First-principles data

r2SCAN + SOC run on Ru5NiV4 in P4/mmm finished: anisotropy constant K = 0.30 MJ/m³, magnetocrystalline anisotropy energy = 0.082 meV per magnetic atom, spin magnetization = 0.05 T
r2SCAN + SOC run on Pt3NiFe2 in Cmmm finished: anisotropy constant K = 1.25 MJ/m³, magnetocrystalline anisotropy energy = 0.21 meV per magnetic atom, magnetic anisotropy field HK = 2.5 T, magnetic hardness parameter = 1.00, upper limit of the energy product = 310 kJ/m³, spin magnetization = 1.25 T
r2SCAN + SOC run on PdRh6Co in C2/m finished: anisotropy constant K = 0.37 MJ/m³, magnetocrystalline anisotropy energy = 0.25 meV per magnetic atom
r2SCAN + SOC run on Mn4GeC2As in P-6m2 finished: anisotropy constant K = -0.50 MJ/m³, magnetocrystalline anisotropy energy = -0.071 meV per magnetic atom
r2SCAN + SOC run on Sn2MnF6 in C2/c finished: anisotropy constant K = 0.046 MJ/m³, magnetocrystalline anisotropy energy = 0.047 meV per magnetic atom, spin magnetization = 0.36 T
r2SCAN + SOC run on NiCo8Y3 in R-3m finished: anisotropy constant K = 0.62 MJ/m³, magnetocrystalline anisotropy energy = 0.085 meV per magnetic atom, magnetic anisotropy field HK = 2.1 T, magnetic hardness parameter = 1.19, upper limit of the energy product = 109 kJ/m³, spin magnetization = 0.74 T
r2SCAN + SOC run on Pt4Rh in R-3m finished: anisotropy constant K = 5.59 MJ/m³, magnetocrystalline anisotropy energy = 2.6 meV per magnetic atom
r2SCAN + SOC run on AlGaMnSe4 in I-4 finished: anisotropy constant K = 0.022 MJ/m³, magnetocrystalline anisotropy energy = 0.023 meV per magnetic atom
r2SCAN + SOC run on PtNi2Sc in P4/mmm finished: anisotropy constant K = -1.76 MJ/m³, magnetocrystalline anisotropy energy = -0.30 meV per magnetic atom, spin magnetization = 0.14 T
r2SCAN + SOC run on MgCoP in P4/nmm finished: anisotropy constant K = -1.27 MJ/m³, magnetocrystalline anisotropy energy = -0.33 meV per magnetic atom
r2SCAN + SOC run on FeTlRb2O4 in I-4 finished: anisotropy constant K = -0.25 MJ/m³, magnetocrystalline anisotropy energy = -0.24 meV per magnetic atom
r2SCAN + SOC run on molysite (FeCl3) in R-3 finished: anisotropy constant K = -0.17 MJ/m³, magnetocrystalline anisotropy energy = -0.098 meV per magnetic atom